Task: estimate the mTASK result for Br6GaSc [Fm-3m, No. 225].
Answer: calculated band gap 1.61 eV

Task: estimate the PBEsol result for Ge6TaV2 [C222, No. 21].
Answer: calculated band gap 0.00 eV

Task: estimate the HSE06 result for NTaW [P4/nmm, No. 129].
Answer: calculated band gap 0.00 eV

Task: estimate the HSE06 result for GaGeInTe3 [P3m1, No. 156].
Answer: calculated band gap 0.00 eV

Task: estimate the HSE06 result for Tl3Zn2Cl2F5 [I4/mmm].
Answer: calculated band gap 3.68 eV

Q: What does HSE06 give for CaMg2WO6 [R3]?
A: The calculated band gap is 4.93 eV.

Q: What does HSE06 give for Ga2N3Sc [Imm2, No. 44] (lattice fixed to that of ScIn2N3)?
A: The calculated band gap is 2.39 eV.

Experiment gives LaRu2Si2 (I4/mmm) a band gap of 0 eV (ThCr2Si2 type, a metal, no gap).
Task: estimate the r2SCAN result for LaRu2Si2 [I4/mmm, No. 139].
Answer: calculated band gap 0.00 eV

Q: What does r2SCAN give for CuRhSiZn [F-43m, No. 216]?
A: The calculated band gap is 0.00 eV.

Q: What does revPBE0 give for CuInMgS4Zn [I-4, No. 82] ([001]–[110] shear strain: +6.75%)?
A: The calculated band gap is 2.86 eV.

Task: estimate the r2SCAN result for CaMgRh2O5 [C2/m].
Answer: calculated band gap 1.46 eV

Q: What does r2SCANh give for pyrite-type MnSe2 [Pa-3, No. 205] (with r2SCAN cell and atomic positions)?
A: The calculated band gap is 1.52 eV.

Task: estimate the r2SCAN+rVV10 result for As2Ge4S [R-3m, No. 166].
Answer: calculated band gap 0.00 eV

Task: estimate the r2SCAN result for Ni4PtZn3 [Pmma, No. 51].
Answer: calculated band gap 0.00 eV

Task: estimate the HSE06 result for BaPuO4(OH)·H2O [P-1, No. 2].
Answer: calculated band gap 3.60 eV

When unstrained Fe (Im-3m) is measured, the band gap is 0 eV (a metal, no gap).
Task: estimate the LDA result for hcp Fe (under biaxial strain of +1.5% in the (11-20) plane, other dimensions fixed).
Answer: calculated band gap 0.00 eV

Task: estimate the rev-vdW-DF2 result for AuNiSn [I4/mmm, No. 139] (uniaxial [100] strain of -0.75%).
Answer: calculated band gap 0.00 eV

Task: estimate the r2SCAN result for Cd3Mg2SSe4 [R3m, No. 160].
Answer: calculated band gap 1.52 eV

Q: What does r2SCAN give for Cs4OTl2 [R-3m, No. 166]?
A: The calculated band gap is 0.00 eV.

Task: estimate the r2SCAN result for BaGa4O12Sb2 [I4/m, No. 87].
Answer: calculated band gap 3.43 eV

Task: estimate the r2SCAN+SOC result for AlAuHf2 [I4/mmm, No. 139].
Answer: calculated band gap 0.00 eV

Task: estimate the r2SCAN result for CaNiSi2 [P63/mmc, No. 194].
Answer: calculated band gap 0.00 eV

Q: What does vdW-DF3-opt2 give for Al6As6GaIn3Sb4 [C2, No. 5]?
A: The calculated band gap is 0.56 eV.

Q: What does DD-RSH-CAM give for Al3AsPSb [C2221, No. 20] (at 1.5 GPa)?
A: The calculated band gap is 1.80 eV.